Computed values

RuV7 [Im-3m] by r²SCAN => calculated band gap 0.00 eV
a-Hf0.58La0.23Si0.14Al0.05O0.744N0.744 by r2SCAN+rVV10 (remark: a learned potential made the glass; this method failed its lab check; its conductivities tend to be low) => Allen-Feldman thermal conductivity at 300 K 0.700 W/(m K), thermal diffusivity at 300 K 0.313 mm²/s